DFT results

## triclinic CsMnMo2O8 [No. 2]
r2SCAN meta-GGA results
magnetic moment per formula unit: 0.00 μB

## cubic Ca4Rh7Bi6 [No. 229]
r2SCAN meta-GGA results
magnetic moment per formula unit: 0.00 μB

## CrNbO5 [P21/c]
r2SCAN+U+rVV10 results
remark: the magnetic order is undecided
magnetic moment per formula unit: 1.00 μB

## tetragonal SrMnNiAs2 [No. 119]
DFT-LDA results
magnetic moment per formula unit: 0.00 μB

## orthorhombic Co4PdNi [No. 38]
r2SCAN meta-GGA results
magnetic moment per formula unit: 8.29 μB

## cubic Li6NBr2F [No. 225]
r2SCAN+D4 results
magnetic moment per formula unit: 0.00 μB

## monoclinic K2SiTe4 [No. 14]
HSEsol results
magnetic moment per formula unit: 0.00 μB

## Hf2BTe [P63/mmc]
r2SCAN meta-GGA results
magnetic moment per formula unit: 0.00 μB